At the HSE06+D3(BJ) level, C4H4I2CdN2 (C2/c) shows a calculated Eg^dir of 2.892 eV. According to r²SCAN shifted to the HSE06 gap, RbCuH2F8 (C2/m) has a calculated absorption onset energy minus bandgap of 0.20 eV, an optical absorption edge at 10 μm⁻¹ (direct transitions only) of 3.01 eV, a direct contribution to the absorption coefficient at 589 nm of 0.00 per μm and an ideal solar cell efficiency for a 0.5 μm thick absorber with direct absorption only of 6.7 %.